According to r²SCAN, Ti₂V₄Ga₃N₃ [C2/c] has a d ln M/d ln V of 5.73 and a bulk modulus B of 152 GPa.
At the r²SCAN level, Cr₂Rh₃Pt₃ [Pmmm] shows a d ln M/d ln V of 1.05 and a bulk modulus B of 232 GPa.
At the r²SCAN+U level, Ba₃MgFe₂O₉ [P3̄m1] shows a d ln M/d ln V of 1.08 and a bulk modulus B of 119 GPa.
According to r²SCAN, YCoRh2Ga4 [R-3m] has a d ln M/d ln V of 3.39 and a bulk modulus B of 118 GPa.
According to r²SCAN, Sr₂Rh₃IrSb₄ [P4̄m2] has a d ln M/d ln V of 4.69 and a bulk modulus B of 103 GPa.
According to r²SCAN, Zr₂CoAl₃ [R3̄m] has a d ln M/d ln V of 1.39 and a bulk modulus B of 125 GPa.
At the r²SCAN level, Ti3VPt12 [P4/mmm] shows a d ln M/d ln V of 0.49 and a bulk modulus B of 254 GPa.
At the r²SCAN level, La₂Fe₂Si₂C [C2/m] shows a d ln M/d ln V of 1.58 and a bulk modulus B of 76.3 GPa.
At the r²SCAN level, La₂MnZn₃Ge₄ [P4̄m2] shows a d ln M/d ln V of 0.52 and a bulk modulus B of 76.6 GPa.
According to r²SCAN, Sc₆CuSn₂ [P6̄2m] has a d ln M/d ln V of -1.16 and a bulk modulus B of 68.4 GPa.
According to r²SCAN, CrMn₃P₄ [Pm] has a d ln M/d ln V of 1.73.
At the r²SCAN level, HfCo [Immm] shows a d ln M/d ln V of 3.76 and a bulk modulus B of 149 GPa.
At the r²SCAN+U level, ZnNiP2O7 [P21/c] shows a d ln M/d ln V of 0.00 and a bulk modulus B of 129 GPa.
At the r²SCAN level, Ti₄Zn₃In [P4/mmm] shows a d ln M/d ln V of 0.53 and a bulk modulus B of 111 GPa.
According to r²SCAN, Cr₂FeRhN [Pmm2] has a d ln M/d ln V of 1.20 and a bulk modulus B of 169 GPa.
According to r²SCAN, FeCoIrAl [F4̄3m] has a d ln M/d ln V of 0.28 and a bulk modulus B of 218 GPa.
At the r²SCAN level, GaAl₂CrS₆ [C2/c] shows a d ln M/d ln V of 0.34 and a bulk modulus B of 83.6 GPa.
According to r²SCAN, MnRuRhAl [F4̄3m] has a d ln M/d ln V of 0.70 and a bulk modulus B of 208 GPa.
According to r²SCAN, ordered CoGa₀.₂Al₀.₈ [P4/mmm] has a d ln M/d ln V of 4.63 and a bulk modulus B of 174 GPa.
According to r²SCAN, Hf3NbV8 [R3m] has a d ln M/d ln V of 6.02 and a bulk modulus B of 118 GPa.
At the r²SCAN level, MnNi₆Sb [P6̄m2] shows a d ln M/d ln V of 0.85 and a bulk modulus B of 181 GPa.
According to r²SCAN, ordered Ba₀.₅Sr₀.₅ [Cmmm] has a d ln M/d ln V of 0.21 and a bulk modulus B of 10.2 GPa.
At the r²SCAN+U level, SmMn₇O₁₂ [Im3̄] (remark: 4f moments left out) shows a d ln M/d ln V of 0.30 and a bulk modulus B of 201 GPa.
According to r²SCAN, K₃Pt₂O₄ [Cmcm] has a d ln M/d ln V of 0.06 and a bulk modulus B of 43.6 GPa.